Simulation summary

[r2SCAN] CdBe2Se3 (Fdd2): heat capacity at constant volume (50 K) = 36.6 J/(mol K), heat capacity at constant volume (100 K) = 74.4 J/(mol K), heat capacity at constant volume (200 K) = 113.4 J/(mol K), heat capacity at constant volume (298 K) = 129.6 J/(mol K), heat capacity at constant volume (600 K) = 144.0 J/(mol K), heat capacity at constant volume (1000 K) = 147.6 J/(mol K)
[r2SCAN] YNiB₄ (Cmmm): E_hull = 66 meV atom⁻¹, cohesion energy = 6.16 eV atom⁻¹, DOS at the Fermi level = 0.33 per eV per atom, Sommerfeld parameter γ from the bare DOS at EF = 4.68 mJ/(mol K²), D_calc = 5.49 g/cm³
[r2SCAN+rVV10] mercuric selenide (HgSe) (Pmmn): E_hull = 77 meV atom⁻¹, cohesion energy = 1.90 eV atom⁻¹, DOS at the Fermi level = 0.001 per eV per atom, Sommerfeld parameter γ from the bare DOS at EF = 0.008 mJ/(mol K²), D_calc = 8.33 g/cm³, formation energy E_f calculated with spin–orbit coupling (SOC) = -0.188 eV atom⁻¹ [observed: HgSe (F-43m): cohesive energy 1.82 eV per atom (298 K); HgSe (sphalerite, F-43m): density 8.25 g/cm³; HgSe (α, F-43m): formation enthalpy -58 kJ/mol, or -0.301 eV/atom (298 K, average of high-temperature measurements, third law vapour pressure)]
[r2SCAN+rVV10] Ni₃MnSe₈ (R3̄m): E_hull = 42 meV atom⁻¹, cohesion energy = 3.71 eV atom⁻¹, DOS at the Fermi level = 0.35 per eV per atom, Sommerfeld parameter γ from the bare DOS at EF = 10.1 mJ/(mol K²), D_calc = 6.04 g/cm³
[PBEsol+DMFT] Co₆ZnGaSn₄ (P6/mmm), using the Co₆ZnGaGe₄ cell parameters: linear specific heat coefficient γ = 37.03 mJ/(mol K²)
[r2SCAN] Ca₂Ag₂Ga (Immm): E_hull = 24 meV atom⁻¹, cohesion energy = 2.93 eV atom⁻¹, DOS at the Fermi level = 0.40 per eV per atom, Sommerfeld parameter γ from the bare DOS at EF = 4.65 mJ/(mol K²), D_calc = 5.15 g/cm³
[r2SCAN] HgCdO₂ (C2/m): vibrational entropy at 50 K = 20.4 J/(mol K), vibrational entropy at 100 K = 48.0 J/(mol K), vibrational entropy at 200 K = 91.6 J/(mol K), vibrational entropy at 298 K = 123.6 J/(mol K), vibrational entropy at 600 K = 187.2 J/(mol K), vibrational entropy at 1000 K = 236.8 J/(mol K)
[r2SCAN] orthorhombic barium disilicide (BaSi2): vibrational entropy at 50 K = 15.6 J/(mol K), vibrational entropy at 100 K = 40.8 J/(mol K), vibrational entropy at 200 K = 78.3 J/(mol K), vibrational entropy at 298 K = 104.1 J/(mol K), vibrational entropy at 600 K = 153.9 J/(mol K), vibrational entropy at 1000 K = 191.4 J/(mol K)
[r2SCAN+rVV10] TlFeSe2 (C2/m): heat capacity at constant volume (50 K) = 50.8 J/(mol K), heat capacity at constant volume (100 K) = 73.6 J/(mol K), heat capacity at constant volume (200 K) = 90.4 J/(mol K), heat capacity at constant volume (298 K) = 95.2 J/(mol K), heat capacity at constant volume (600 K) = 98.4 J/(mol K), heat capacity at constant volume (1000 K) = 99.2 J/(mol K)
[r2SCAN] a-Co₀.₆₃Zr₀.₁₅B₀.₂₂ (remark: a learned potential made the glass): vibrational entropy at 300 K = 3.09 k_B per atom, vibrational zero-point energy = 48.6 meV atom⁻¹
[PBEsol+DMFT] BaRh₂Ge₂ (I4/mmm), using the BaAg₂Ge₂ cell parameters: linear specific heat coefficient γ = 11.285 mJ/(mol K²)
[r2SCAN] Mn₂TaGe (I4/mmm): E_hull = 171 meV atom⁻¹, cohesion energy = 4.65 eV atom⁻¹, DOS at the Fermi level = 0.61 per eV per atom, Sommerfeld parameter γ from the bare DOS at EF = 5.76 mJ/(mol K²), D_calc = 10.08 g/cm³, formation energy E_f calculated with spin–orbit coupling (SOC) = -0.080 eV atom⁻¹
[r2SCAN] Li₄Al₃Ge₃O₁₂I sodalite: vibrational entropy at 50 K = 34 J/(mol K), vibrational entropy at 100 K = 106 J/(mol K), vibrational entropy at 200 K = 264 J/(mol K), vibrational entropy at 298 K = 407 J/(mol K), vibrational entropy at 600 K = 731 J/(mol K), vibrational entropy at 1000 K = 1005 J/(mol K)
[r2SCAN] Ho(SeO3)Cl (Pnma): heat capacity at constant volume (50 K) = 34.8 J/(mol K), heat capacity at constant volume (100 K) = 69.0 J/(mol K), heat capacity at constant volume (200 K) = 103.2 J/(mol K), heat capacity at constant volume (298 K) = 120.6 J/(mol K), heat capacity at constant volume (600 K) = 139.8 J/(mol K), heat capacity at constant volume (1000 K) = 145.8 J/(mol K)
[r2SCAN] Hf₂TiPt (P4/mmm): E_hull = 78 meV atom⁻¹, cohesion energy = 6.36 eV atom⁻¹, DOS at the Fermi level = 0.57 per eV per atom, Sommerfeld parameter γ from the bare DOS at EF = 5.40 mJ/(mol K²), D_calc = 13.2 g/cm³, formation energy E_f calculated with spin–orbit coupling (SOC) = -0.590 eV atom⁻¹
[r2SCAN] AuAl (Pnma): E_hull = 5 meV atom⁻¹, cohesion energy = 3.91 eV atom⁻¹, DOS at the Fermi level = 0.23 per eV per atom, Sommerfeld parameter γ from the bare DOS at EF = 1.10 mJ/(mol K²), D_calc = 10.77 g/cm³, formation energy E_f calculated with spin–orbit coupling (SOC) = -0.436 eV atom⁻¹ [observed: AuAl (distorted MnP (B31) type, P21/m): density 11 g/cm³ (X-ray density, Guinier X-ray diffraction); AuAl (phase not stated): formation enthalpy -18.5 kcal/mol (298 K)]
[PBEsol+DMFT] RuAl2 (Fddd), (010) surface, 8.0 Å film: linear specific heat coefficient γ = 4.119 mJ/(mol K²)
[PBEsol+DMFT] VAl (P2₁/m): linear specific heat coefficient γ = 5.086 mJ/(mol K²)
[PBEsol+DMFT] Lu₂HfIr₃Co₃In₃ (Imm2) (remark: not the ground state): linear specific heat coefficient γ = 61.19 mJ/(mol K²)
[r2SCAN] AgZn₂GaSe₄ (I4̄2m): vibrational entropy at 50 K = 48.0 J/(mol K), vibrational entropy at 100 K = 120.8 J/(mol K), vibrational entropy at 200 K = 232.0 J/(mol K), vibrational entropy at 298 K = 306.4 J/(mol K), vibrational entropy at 600 K = 442.4 J/(mol K), vibrational entropy at 1000 K = 543.2 J/(mol K)
[r2SCAN] Na₃Li₂UO₆ (C2/m): E_hull = 73 meV atom⁻¹, cohesion energy = 4.74 eV atom⁻¹, DOS at the Fermi level = 0.46 per eV per atom, Sommerfeld parameter γ from the bare DOS at EF = 13.0 mJ/(mol K²), D_calc = 5.03 g/cm³, formation energy E_f calculated with spin–orbit coupling (SOC) = -2.375 eV atom⁻¹
[PBEsol+DMFT] Cr₄Cu₂CN (Pmm2), -0.75% axial strain in the [001] direction: linear specific heat coefficient γ = 22.040 mJ/(mol K²)
[r2SCAN+rVV10] Ba₂Cd (I4/mmm): E_hull = 0.0 meV atom⁻¹, cohesion energy = 2.18 eV atom⁻¹, DOS at the Fermi level = 1.04 per eV per atom, Sommerfeld parameter γ from the bare DOS at EF = 7.35 mJ/(mol K²), D_calc = 4.66 g/cm³
[r2SCAN+rVV10] YbMg₂Bi₂ (P3̄m1): E_hull = 0.0 meV atom⁻¹, cohesion energy = 2.84 eV atom⁻¹, DOS at the Fermi level = 0.09 per eV per atom, Sommerfeld parameter γ from the bare DOS at EF = 1.05 mJ/(mol K²), D_calc = 7.27 g/cm³, formation energy E_f calculated with spin–orbit coupling (SOC) = -0.604 eV atom⁻¹